Formula, Space group, Functional, "ħω_p (intraband, unscreened) [eV]", Minimum Drude plasma frequency over polarization directions [eV], Lowest bulk plasmon energy [eV], Percentage of solar radiation absorbed by an opaque slab [%], Visible transmittance T_vis at a film thickness of 10 nm [%], Spectral extent of optical hyperbolicity [eV]
Ca8PtSn2, C2/m, r²SCAN, 1.87, 1.35, 10.89, 50, 33, 0.00